{"compound": "orthorhombic CsLi4AlAs2S", "space_group": "Cmce", "system": "(010)-oriented surface", "method": "r²SCAN+rVV10", "surface ionisation energy I at the semilocal level [eV]": 1.14, "surface electron affinity χ from a semilocal functional [eV]": -0.53}
{"compound": "orthorhombic Li6Cd2ZnSi3Se12", "space_group": "Pmn2_1", "system": "(010)-oriented surface, against: water", "method": "r²SCAN+rVV10", "surface ionisation energy I at the semilocal level [eV]": 5.83, "surface electron affinity χ from a semilocal functional [eV]": 3.35}